ScAlSi [Cmcm]
functional: r²SCAN
cell volume V (12 atoms): 206.2 Å³
volume per atom: 17.18 Å³

Ca2YScSe4 [P2/m]
functional: r²SCAN
volume of the conventional unit cell (8 atoms): 190.7 Å³

Mg2SiO4 [Fd-3m]
functional: SevenNet-0+D3(BJ) (machine-learned potential)
conventional cell volume: 529.2 Å³
number of atoms in the cell: 56

Na3RuCl7 [Cm]
functional: r²SCAN+rVV10
conventional cell volume: 592.7 Å³
number of formula units Z: 2
volume per atom: 26.94 Å³